Computed values

We ran PET-OMAD-S (machine-learned potential) on Cu4HfMg [F-43m, no. 216] and found that its longitudinal sound speed in the polycrystalline material is 4.711 km s⁻¹, its transverse sound velocity vt of the polycrystalline aggregate is 2.583 km s⁻¹ and its elastic Debye temperature θD is 356.3 K.
We ran PBEsol on Pt6MnZn5 [Immm, no. 71] (remark: not the ground state) and found that its longitudinal sound speed in the polycrystalline material is 4.456 km s⁻¹, its transverse sound velocity vt of the polycrystalline aggregate is 2.234 km s⁻¹ and its elastic Debye temperature θD is 309.6 K.
When BaCaZnSn [F-43m] is calculated with PET-OMat-S (machine-learned potential), the longitudinal sound speed in the polycrystalline material is 3.253 km s⁻¹, the transverse sound velocity vt of the polycrystalline aggregate is 1.821 km s⁻¹ and the elastic Debye temperature θD is 189.1 K.
We ran PBEsol on Ru2MnTi [P4/mmm, no. 123] and found that its longitudinal sound speed in the polycrystalline material is 6.459 km s⁻¹, its transverse sound velocity vt of the polycrystalline aggregate is 3.542 km s⁻¹ and its elastic Debye temperature θD is 494.3 K.
We ran PET-OMAD-S (machine-learned potential) on Sr3PBr3 [Pm-3m, no. 221] and found that its longitudinal sound speed in the polycrystalline material is 3.946 km s⁻¹, its transverse sound velocity vt of the polycrystalline aggregate is 2.291 km s⁻¹ and its elastic Debye temperature θD is 236.4 K.
We ran SevenNet-0 (machine-learned potential) on AlZn4Sc [F-43m, no. 216] and found that its longitudinal sound speed in the polycrystalline material is 4.095 km s⁻¹, its transverse sound velocity vt of the polycrystalline aggregate is 1.466 km s⁻¹ and its elastic Debye temperature θD is 196.2 K.
We ran PBEsol on galena (PbS) [Fm-3m] and found that its longitudinal sound speed in the polycrystalline material is 3.668 km s⁻¹, its transverse sound velocity vt of the polycrystalline aggregate is 2.064 km s⁻¹ and its elastic Debye temperature θD is 231.7 K. Experiment gives it a longitudinal speed of sound of 3460 m/s (NaCl type), a transverse speed of sound of 1910 m/s (NaCl type) and a Debye temperature of 227 K (cubic, single crystal).
When BaSrZrMnO6 [F-43m] is calculated with PBEsol (remark: not the ground state), the longitudinal sound speed in the polycrystalline material is 7.169 km s⁻¹, the transverse sound velocity vt of the polycrystalline aggregate is 4.133 km s⁻¹ and the elastic Debye temperature θD is 587.8 K.
When SnZn2Hf2 [Cmmm, no. 65] is calculated with PBEsol, the longitudinal sound speed in the polycrystalline material is 4.326 km s⁻¹, the transverse sound velocity vt of the polycrystalline aggregate is 2.439 km s⁻¹ and the elastic Debye temperature θD is 308.3 K.